TM predicts that Li₂TiO₃ [Cmmm] has a volume of the unit cell (12 atoms) of 111.0 Å³ and a volume per atom of 9.249 Å³.

MS-PBEl gives AgCdSbSe₂ [P2₁/m] a volume of the unit cell of 261.0 Å³ and a number of atoms in the cell of 10.

DFT (r2SCAN) predicts that Ru₂Ir₂BeSi₂ [Pnma] has a volume of the unit cell (28 atoms) of 346.6 Å³.

DFT (PBE) gives MnVOF₄ [Cc] a volume of the unit cell (28 atoms) of 368.5 Å³ and a volume per atom of 13.16 Å³.

DFT (r2SCAN) gives MgRhPd14 [Amm2] a volume of the unit cell of 478.7 Å³ and a number of formula units Z of 2.

DFT-LDA gives Zr₂InSe₃ [P-3m1] (remark: doubtful: it relaxed to a cell whose proportions differ from the given one's by over 8%) a volume of the unit cell of 133.4 Å³, a number of formula units Z of 1 and a volume per atom of 22.24 Å³.

DFT (PBEsol) predicts that Nb₄NiSi [P4/mcc] has a volume of the unit cell of 188.3 Å³, a number of atoms in the cell of 12 and a volume per atom of 15.69 Å³.

DFT (r2SCAN) gives Ga₂SiTe [I-42d] a volume of the unit cell of 412.4 Å³, a number of formula units Z of 4 and a volume per atom of 25.77 Å³.

MACE-MPA-0 (machine-learned potential) predicts that Zr₆CN₅ [Cmmm] has a volume of the unit cell of 296.1 Å³, a number of atoms in the cell of 24 and a volume per atom of 12.34 Å³.

MACE-MPA-0 (machine-learned potential) gives Fe₃CoNi₂ [P4/mmm] a volume of the unit cell (6 atoms) of 68.86 Å³.

PET-OMat-S (machine-learned potential) gives orthorhombic NiGe [Pnma] a volume of the unit cell of 109.1 Å³, a number of formula units Z of 4 and a volume per atom of 13.64 Å³.

DFT (r2SCAN) predicts that MgCd₂SeTe₂ [P3m1] has a volume of the unit cell of 193.5 Å³ and a number of formula units Z of 1.

DFT (PBEsol) predicts that MgBeSe₂ [P3m1] has a volume of the unit cell (4 atoms) of 85.21 Å³ and a volume per atom of 21.30 Å³.

r2SCAN+rVV10 predicts that CuGa₃As₂Te₂ [C2] has a volume of the unit cell (16 atoms) of 396.6 Å³ and a volume per atom of 24.79 Å³.

DFT-LDA gives AgF2 [Cmce] a volume of the unit cell of 154.6 Å³, a number of atoms in the cell of 12 and a volume per atom of 12.88 Å³.

r2SCAN-L gives K₃Ta₂AsS₁₁ [Cc] a volume of the unit cell of 1716 Å³, a number of formula units Z of 4 and a volume per atom of 25.24 Å³.